Computed values

- Mg$_5$Si$_3$ (space group I4/mcm): r2SCAN meta-GGA reflectivity at 450 nm 63 %, reflectivity at 550 nm 55 %, reflectivity at 633 nm 56 %, reflectivity at 650 nm 56 %
- Hf$_4$SiC$_2$ (space group Cmcm): r2SCAN meta-GGA reflectivity at 450 nm 42 %, reflectivity at 550 nm 41 %, reflectivity at 633 nm 42 %, reflectivity at 650 nm 42 %
- HfV$_2$ (space group I4$_1$22): r2SCAN meta-GGA reflectivity at 450 nm 58 %, reflectivity at 550 nm 59 %, reflectivity at 633 nm 58 %, reflectivity at 650 nm 58 %
- Hf$_4$ZrN$_6$ (space group Cmcm): r2SCAN meta-GGA reflectivity at 450 nm 19 %, reflectivity at 550 nm 16 %, reflectivity at 633 nm 27 %, reflectivity at 650 nm 32 %
- Pd$_3$Zn$_8$ (space group C2/m): r2SCAN meta-GGA reflectivity at 450 nm 54 %, reflectivity at 550 nm 60 %, reflectivity at 633 nm 67 %, reflectivity at 650 nm 68 %
- Ca$_3$Zn$_2$Si$_2$ (space group C2/m): r2SCAN meta-GGA reflectivity at 450 nm 48 %, reflectivity at 550 nm 50 %, reflectivity at 633 nm 48 %, reflectivity at 650 nm 47 %
- LaIrIn (space group P-62m): r2SCAN meta-GGA reflectivity at 450 nm 54 %, reflectivity at 550 nm 54 %, reflectivity at 633 nm 44 %, reflectivity at 650 nm 45 %
- Ca$_2$Au$_6$Sn (space group P$\bar{3}$m1): r2SCAN meta-GGA reflectivity at 450 nm 64 %, reflectivity at 550 nm 71 %, reflectivity at 633 nm 72 %, reflectivity at 650 nm 72 %
- La$_6$GeAs$_2$Se$_3$ (space group C2/m): r2SCAN+rVV10 reflectivity at 450 nm 30 %, reflectivity at 550 nm 26 %, reflectivity at 633 nm 24 %, reflectivity at 650 nm 24 %
- ScRhAu$_2$ (space group P4/mmm): r2SCAN meta-GGA reflectivity at 450 nm 63 %, reflectivity at 550 nm 61 %, reflectivity at 633 nm 63 %, reflectivity at 650 nm 64 %
- V$_6$InSi (space group Pm$\bar{3}$): r2SCAN meta-GGA reflectivity at 450 nm 56 %, reflectivity at 550 nm 58 %, reflectivity at 633 nm 59 %, reflectivity at 650 nm 59 %
- Ca$_2$Ni$_2$Rh$_3$B$_4$ (space group Fmmm): r2SCAN meta-GGA reflectivity at 450 nm 42 %, reflectivity at 550 nm 50 %, reflectivity at 633 nm 53 %, reflectivity at 650 nm 54 %
- Hf$_2$Zn$_3$Al (space group P6$_3$/mmc): r2SCAN meta-GGA reflectivity at 450 nm 46 %, reflectivity at 550 nm 50 %, reflectivity at 633 nm 52 %, reflectivity at 650 nm 52 %
- Pt$_2$VGa (space group P4/mmm): r2SCAN meta-GGA reflectivity at 450 nm 56 %, reflectivity at 550 nm 54 %, reflectivity at 633 nm 51 %, reflectivity at 650 nm 51 %
- Sc$_3$RhO (space group Cmcm): r2SCAN meta-GGA reflectivity at 450 nm 36 %, reflectivity at 550 nm 42 %, reflectivity at 633 nm 52 %, reflectivity at 650 nm 52 %
- CuSn (space group Pnma): r2SCAN meta-GGA reflectivity at 450 nm 72 %, reflectivity at 550 nm 76 %, reflectivity at 633 nm 73 %, reflectivity at 650 nm 72 %